r2SCAN+SOC predicts that La<sub>2</sub>AsSe (C2/c) (remark: doubtful: it includes the strain energy of another functional's geometry) has an energy relative to the Pmmn order of -4.487 meV/atom.